Computed values

orthorhombic calcium lead oxide (CaPbO₃) [Pnma, no. 62] by HSE06 => theoretical least direct gap 1.71 eV
PbSiH2F8 [C2/m] by HSE06 => theoretical least direct gap 6.55 eV, theoretical band gap with spin-orbit coupling 5.90 eV, theoretical least direct gap with spin-orbit coupling 6.04 eV
monoclinic Ac₂UAs₂N₂ [C2/m, no. 12] by r2SCAN => theoretical least direct gap 0.97 eV, theoretical band gap with spin-orbit coupling 0.72 eV
orthorhombic bismuth tin oxide (Bi₃SnO₇) [C222₁, no. 20] by HSE06 => theoretical least direct gap 0.74 eV